DFT results

| crystal | space group | method | resistivity rise at 300 K [% per K] | resistivity at 77 K [μΩ cm] | resistivity of 8nm wire along best of three axes at 300 K [μΩ cm] | current weighted mean free path at 300 K [nm] | Drude lifetime at 300 K [fs] | electronic thermal conductivity by Wiedemann Franz at 300 K [W/(m K)] |
|---|---|---|---|---|---|---|---|---|
| NbNiP$_2$ | Pnma | r2SCAN meta-GGA | 0.40 | 3.9 | 54 | 7.5 | 17 | 19 |